DFT results

SbNS$_2$F$_6$ (C2/m) (external pressure of 2 GPa) was studied in PET-OMat-S+D3(BJ) (machine-learned potential) (remark: without LO-TO splitting), where its ω$_{max}$(Γ) equals 1520 cm-1.